Ni3Sb (#221)
functional: TM
density of states within about 0.2 eV of the Fermi level: 0.894 states/eV per atom
mean Fermi velocity: 2.700 10⁵ m/s